At the r2SCAN level, calcium rhodium hydride (Ca2RhH7) in #44 shows a mass per unit volume of 2.56 g cm⁻³ and an E_coh per atom of 3.10 eV per atom. At the r2SCAN level, Ba3O2Te in #71 shows an electronic contribution to the dielectric constant of 4.61, a lowest zone-center optical phonon frequency of 47 cm-1 and a highest Γ-point phonon frequency including LO–TO splitting of 379 cm-1. At the r2SCAN level, the Cs-Sr-Tl-Sn compound Cs3SrTlSn3 in #9 shows an E_form of -0.4 eV per atom. At the r2SCAN level, ZrCoGe in P4/nmm shows a mass per unit volume of 7.74 g cm⁻³, a formation energy with respect to competing phases of 24 meV per atom, an E_coh per atom of 5.42 eV per atom and a Fermi-level density of states of 0.43 per eV per atom.